Calculated properties

MACE-MPA-0 (machine-learned potential) predicts that Hf3SrBa2O9 [Pmm2] has a cell volume V (Z = 1) of 219.6 Å³.

MACE-MPA-0 (machine-learned potential) predicts that CdZnSSe [P3m1] has a cell volume V of 398.8 Å³, a number of formula units Z of 4 and a volume per atom of 24.92 Å³.